Simulation summary

Calculations on Nb2V2GeSi [P4mm] with GGA-PBEsol yield a unit cell volume (6 atoms) of 88.28 Å³.
Calculations on CoO3H3 [#1] with r2SCAN+U+rVV10 yield a unit cell volume of 99.82 Å³ and a number of formula units Z of 2.
Calculations on Ge4Sn3C [#6] with r²SCAN yield a unit cell volume (Z = 1) of 191.0 Å³.
Calculations on VFe [P4/mmm] with r²SCAN (remark: doubtful) yield a unit cell volume (2 atoms) of 25.34 Å³.
Calculations on Zr2ScN [#194] with r²SCAN yield a unit cell volume (Z = 2) of 147.5 Å³.
With PET-OMAD-S (machine-learned potential), we obtain for Al3InAs4 [P-43m] a unit cell volume of 192.9 Å³, a number of atoms in the cell of 8 and a volume per atom of 24.11 Å³.
Calculations on Ni2GaSb2 [P-3m1] with r²SCAN yield a unit cell volume of 101.9 Å³ and a number of atoms in the cell of 5.
With r²SCAN, we obtain for Co24CsGe26 [#5] a unit cell volume of 1408 Å³ and a number of formula units Z of 2.
Calculations on Sr2ZrTiO6 [Fm-3m] with LDA yield a unit cell volume of 504.2 Å³, a number of formula units Z of 4 and a volume per atom of 12.61 Å³.
With r²SCAN, we obtain for Cu2RhSr [#59] a unit cell volume (8 atoms) of 158.9 Å³ and a volume per atom of 19.86 Å³.
Calculations on YSc2Mg2 [Cmcm] with r²SCAN yield a unit cell volume (Z = 4) of 507.8 Å³.
With PET-MAD-S 1.6 (machine-learned potential), we obtain for Ge2Si3 [#160] a unit cell volume (hexagonal axes) of 634.0 Å³ and a number of atoms in the cell of 30.